{"compound": "Y2SnGe", "space_group": "P21/m", "method": "DFT-r2SCAN", "remark": "metallic, and in good metals electrons carry most of the heat", "B/G": 1.59, "longitudinal elastic wave velocity (vl) [km/s]": 4.79, "shear wave velocity [km/s]": 2.80, "average elastic wave velocity vm [km/s]": 3.11, "Debye temp. [K]": 316, "amorphous limit of the lattice thermal conductivity [W m⁻¹ K⁻¹]": 0.67}
{"compound": "RbNiScCl6", "space_group": "P312, No. 149", "method": "r2SCAN+U+rVV10", "effective mass of conduction electrons within the a–b plane [m₀]": 17, "electron m* (∥ c) [m₀]": 48}
{"compound": "Ba3Pt2Zn2As4", "space_group": "P-3m1", "system": "(01-12) surface", "method": "DFT-r2SCAN", "work function φ [eV]": 3.14}
{"compound": "Zr2NbPd9", "space_group": "P4/mmm, No. 123", "method": "DFT-r2SCAN", "PDOS(EF) of zirconium 4d orbitals per eV per atom of Zr": 0.49, "PDOS(EF) of niobium 4d orbitals per eV per atom of Nb": 2.74, "PDOS(EF) of palladium 4d orbitals per eV per atom of Pd": 0.16}
{"compound": "CdAlSbSe", "space_group": "R3m, No. 160", "method": "HSE06 + SOC", "S (undoped, τ ∝ 1/DOS, 600 K) [uV/K]": -804, "S (undoped, τ ∝ 1/DOS, 900 K) [uV/K]": -571}
{"compound": "Ga1.5Ag0.5O3", "space_group": "C2/m", "system": "random alloy", "method": "DFT-r2SCAN", "remark": "The cell didn't keep the structure that is given, since its atoms moved up to 0.9 Å from their sites, so its values are those of a distorted form", "mean atomic volume [Å^3/atom]": 11.1}
{"compound": "C16H14N2O3S2", "space_group": "P-1, No. 2", "method": "r2SCAN+rVV10", "ΔE_hull [meV per atom]": 232, "atomisation energy per atom [eV atom⁻¹]": 5.02, "volumetric mass density [g/cm3]": 1.54}
{"compound": "C15H17FeI2N2O3", "space_group": "P-1, No. 2", "method": "r2SCAN+rVV10", "mean atomic volume [Å^3/atom]": 10.8}
{"compound": "ordered W3Se0.5S1.5", "space_group": "Amm2, No. 38", "method": "rVV10", "ΔEf [eV atom⁻¹]": 0.00}
{"compound": "C17H13BrN4O2S", "space_group": "P-1, No. 2", "method": "r2SCAN+rVV10", "mean atomic volume [Å^3/atom]": 10.2}
{"compound": "α-As2Te3", "space_group": "C2/m, No. 12", "system": "Hf_As, site 4i at 0.29 0 0.86", "method": "DFT-HSE06", "(+1/0) donor level above the valence band [eV]": 0.74, "(+1/0) donor level below the conduction band [eV]": 0.00}
{"compound": "SrNiSn3", "space_group": "I4mm, No. 107", "system": "dilute limit of Rh doping", "method": "DFT-r2SCAN", "remark": "it replaces Ni", "dissolution energy at saturation [eV]": -0.05, "solute misfit volume [Å³ per solute atom]": 5.4}
{"compound": "KNa2LaBr6", "space_group": "R3, No. 146", "method": "r2SCAN+rVV10", "band center ε_4p − E_VBM of occupied Br states [eV]": -0.81}
{"compound": "titanium disulfide (0001) deposited on barium metasilicate (001)", "method": "r2SCAN+rVV10 with HSE06 band edges", "VBO (TiS2 relative to BaSiO3) [eV]": 0.864, "CBO (TiS2 relative to BaSiO3) [eV]": -4.98}
{"compound": "ceria (CeO2)", "space_group": "Fm-3m", "system": "interstitial Co", "method": "DFT-HSE06", "remark": "further charges may be stable", "(+4/+3) transition level above the valence band [eV]": 0.36, "(+4/+3) transition level below the conduction band [eV]": 3.15, "(+3/+2) triple donor level above the valence band [eV]": 0.62, "(+3/+2) triple donor level below the conduction band [eV]": 2.89, "(+2/+1) double donor level above the valence band [eV]": 3.16, "(+2/+1) double donor level below the conduction band [eV]": 0.35}
{"compound": "FeNi15Zn4", "space_group": "P4/mmm, No. 123", "method": "DFT-r2SCAN", "magnetic polarization J [T]": 0.57, "DOS spin polarization at EF [%]": -48}
{"compound": "amorphous Hf52La37Al11 oxide", "method": "r2SCAN+rVV10", "remark": "a learned potential made the glass", "constant-volume specific heat (harmonic approximation, 500 K) [J g⁻¹ K⁻¹]": 0.355, "constant-volume specific heat (harmonic approximation, 600 K) [J g⁻¹ K⁻¹]": 0.365}
{"compound": "Co12Zn2P7", "space_group": "P-6, No. 174", "method": "DFT-r2SCAN", "Co 3d electron count per atom (filled states)": 8.0, "occupied Co 3d band center relative to the Fermi level [eV]": -2.30, "Zn 3d electron count per atom (filled states)": 10, "occupied Zn 3d band center relative to the Fermi level [eV]": -7.95, "P 3p electron count per atom (filled states)": 3.8, "occupied P 3p band center relative to the Fermi level [eV]": -5.78}
{"compound": "In0.4375Ga0.5625As0.25P0.75/Ga0.625In0.375P interface (substrate: In0.5Al0.5P(001))", "method": "HSE06 + SOC", "CBO (Ga0.625In0.375P relative to In0.4375Ga0.5625As0.25P0.75) [eV]": 0.167, "VBO (In0.4375Ga0.5625As0.25P0.75 relative to Ga0.625In0.375P) [eV]": 0.093, "computed energy gap of In0.4375Ga0.5625As0.25P0.75 [eV]": 1.635, "computed energy gap of Ga0.625In0.375P [eV]": 1.895}
{"compound": "YCuSnS3", "space_group": "P21/m, No. 11", "system": "+1.5% biaxial strain in the (001) plane", "method": "DFT-PBEsol", "mean atomic volume [Å^3/atom]": 21.1}
{"compound": "M-type HoTaO4", "system": "Ho_i", "method": "r2SCAN with HSE06 band edges", "remark": "4f levels left out", "(+3/+2) triple donor level above the valence band [eV]": 3.74, "(+3/+2) triple donor level below the conduction band [eV]": 1.97, "(+2/+1) double donor level above the valence band [eV]": 4.12, "(+2/+1) double donor level below the conduction band [eV]": 1.60}
{"compound": "CuO", "space_group": "P42/m, No. 84", "method": "DFT-HSE06", "computed lowest direct bandgap [eV]": 2.93, "volumetric mass density [g/cm3]": 6.56, "energy above the lowest-energy combination of other phases [meV per atom]": 61, "expt.": "CuO (monoclinic, C2/c): density = 6.4 g/cm³ (298 K)"}
{"compound": "VCr2Ge", "space_group": "Ama2", "method": "DFT-r2SCAN", "elastic modulus c44 [GPa]": 127, "elastic modulus c55 [GPa]": 112, "elastic modulus c66 [GPa]": 117}
{"compound": "Cu2Ag4Au5", "space_group": "Pbam, No. 55", "method": "DFT-r2SCAN", "computed band gap with SOC [eV]": 0.00}
{"compound": "ordered CuAlTe0.5S1.5", "space_group": "C2, No. 5", "system": "at 600 K", "method": "DFT-r2SCAN", "lattice thermal conductivity (kL) [W m⁻¹ K⁻¹]": 2.6, "lattice thermal conductivity without isotope scattering [W m⁻¹ K⁻¹]": 2.6, "lattice thermal conductivity at a grain size of 100 nm [W m⁻¹ K⁻¹]": 1.5, "lattice thermal diffusivity (D_lat) [mm²/s]": 1.3, "CV per unit volume [MJ/(m³ K)]": 1.97, "mode-heat-capacity-weighted average anharmonic linewidth as a percentage of frequency": 7.3}
{"compound": "Li3TiPt4", "space_group": "I4/mmm, No. 139", "method": "DFT-r2SCAN", "PDOS(EF) of titanium 3d orbitals per eV per atom of Ti": 0.53, "PDOS(EF) of platinum 5d orbitals per eV per atom of Pt": 0.12}
{"compound": "TlSbP2S6", "space_group": "P21", "method": "r2SCAN and r2SCAN+rVV10", "remark": "signs depend on the cell's orientation", "purely electronic Pockels coefficient r22 [pm/V]": -4.62, "purely electronic Pockels coefficient r61 [pm/V]": -0.69, "purely electronic Pockels coefficient r12 [pm/V]": -0.68, "purely electronic Pockels coefficient r52 [pm/V]": 0.64, "purely electronic Pockels coefficient r41 [pm/V]": 0.69, "purely electronic Pockels coefficient r63 [pm/V]": 0.69}
{"compound": "BaPdGaGe2", "space_group": "I-4m2", "method": "DFT-r2SCAN", "unscreened free-electron (Drude) plasma energy [eV]": 3.70, "minimum unscreened plasma energy over polarizations [eV]": 2.84, "lowest plasmon excitation energy [eV]": 12.52, "−ε1/ε2 at 633 nm": 0.22, "αs (opaque sample) [%]": 43, "visible transmittance T_vis at a film thickness of 10 nm [%]": 25}
{"compound": "Ge0.49S0.51 glass", "method": "r2SCAN+rVV10", "remark": "a learned potential made the glass", "gravimetric density [g/cm3]": 3.666, "modulus of elasticity in tension [GPa]": 37.965, "⟨CN⟩": 2.953, "average bond length [angstrom]": 2.354, "E_form [eV atom⁻¹]": -0.174}
{"compound": "Ti4C2PS", "space_group": "P-6m2", "method": "DFT-r2SCAN", "remark": "metallic, and in good metals electrons carry most of the heat", "electronic contribution to the thermal conductivity at room temperature (Wiedemann–Franz law) [W m⁻¹ K⁻¹]": 28, "B/G": 1.36, "longitudinal elastic wave velocity (vl) [km/s]": 9.08, "shear wave velocity [km/s]": 5.53, "average elastic wave velocity vm [km/s]": 6.11, "Debye temp. [K]": 784, "amorphous limit of the lattice thermal conductivity [W m⁻¹ K⁻¹]": 2.1}
{"compound": "BaMnNiAs2", "space_group": "I-4m2, No. 119", "system": "spins up-up-down", "method": "DFT (LDA)", "magnetic moment per atom [μ_B/atom]": 0.00}
{"compound": "Hf2TaRh5", "space_group": "Pbam", "method": "DFT-r2SCAN", "density of electronic states at εF [per eV per atom]": 0.32}